First-principles data

Calculations on L10 NiFe in P4/mmm (+1.5% biaxial strain in the (110) plane) with GGA-PBEsol (remark: without LO-TO splitting) yield a highest phonon wavenumber at q = 0 (without LO–TO splitting) of 292 cm-1.

With r²SCAN, we obtain for MgAl2SiN4 in I-42m (at 300 K) a cutoff frequency for 50% of the phonon heat transport in 100 nm grains of 231 cm-1 and a cutoff frequency for 90% of the phonon heat transport in 100 nm grains of 424 cm-1.

Calculations on electrons in Sc2Te3 in R-3 with HSE06 with spin–orbit coupling yield a highest power factor normalised by the relaxation time at 300 K of 26 ×10¹⁰ W/(m K² s), a highest power factor normalised by the relaxation time at 600 K of 37 ×10¹⁰ W/(m K² s) and a highest power factor normalised by the relaxation time at 900 K of 43 ×10¹⁰ W/(m K² s).

Calculations on AmI3 in R-3 with r2SCAN+rVV10 yield a shortest Am–I bond length of 3.09 Å.

With r2SCAN+U, we obtain for TiRuO₄ in I4₁/a, tetragonal a shear elastic modulus of 105 GPa and a modulus of elasticity in tension of 276 GPa.

With PBEsol+DMFT, we obtain for BaMoSe3 in Pm-3m a largest long-lived d-shell local moment in the paramagnetic state of 0.632 μB, a largest instantaneous d-shell magnetic moment of 1.923 μB and a quasi-particle mass in units of the bare band mass of 1.399.

With r2SCAN+rVV10, we obtain for wurtzite MgSe (temp. 300 K) a third- to second-order force ratio F3/F2 in percent at classical thermal displacements of 21, a four-phonon share of heat-carrying phonon scattering in per cent of 19 and a 100 × κC/(κP + κC) of 0.00.

Calculations on a S_F center in Mg₂(BO₃)F in Pnma, orthorhombic with r2SCAN with HSE06 band edges (remark: further charges may be stable) yield an ε(3+/+) − Ev of 1.02 eV, an Ec − ε(3+/+) of 5.52 eV, an ε(+/0) − Ev of 1.89 eV, an Ec − ε(+/0) of 4.65 eV, an ε(0/-) − Ev of 2.47 eV and an Ec − ε(0/-) of 4.07 eV.